formula & space group & method & bulk modulus [GPa] \\
\hline
B$_4$Ru$_5$Y$_2$ & Fmmm & r²SCAN & 197 \\
plutonium disilicide (PuSi$_2$) & P6/mmm & r²SCAN & 100 \\